BiGaMg14 (P-6m2, no. 187) | r2SCAN meta-GGA | volume of the unit cell: 358.7 Å³ | number of atoms in the cell: 16 | volume per atom: 22.42 Å³
HgCdMgSeTe2 (P1, no. 1) | PBEsol0 | cell volume V (Z = 1): 187.4 Å³ | volume per atom: 31.23 Å³
Zn3PtBa3 (C2/m, no. 12) | r2SCAN meta-GGA | unit cell volume (Z = 4): 855.4 Å³ | volume per atom: 30.55 Å³
VRh3 (P63/mmc) | SevenNet-l3i5 (machine-learned potential) | volume of the unit cell (Z = 2): 111.0 Å³ | volume per atom: 13.87 Å³
YSc5Mg4 (P4/mmm) | r2SCAN meta-GGA | unit cell volume (Z = 1): 245.1 Å³ | volume per atom: 24.51 Å³
InYLu2Ba3O9 (R3, no. 146) | r2SCAN meta-GGA | cell volume V (hexagonal axes, Z = 3): 774.2 Å³ | volume per atom: 16.13 Å³
PtRu2Nb (P4/mmm, no. 123) | r2SCAN meta-GGA | cell volume (4 atoms): 59.06 Å³
YHBrI (P63mc) | r2SCAN+D3(BJ) | unit cell volume: 195.1 Å³ | number of atoms in the cell: 8